Simulation summary

We ran r2SCAN on TiCoP [#62] and found that its volume of the conventional unit cell (Z = 4) is 143.9 Å³. When EuPtTiTe5 [#11] is calculated with r2SCAN, the unit cell volume (32 atoms) is 937.9 Å³.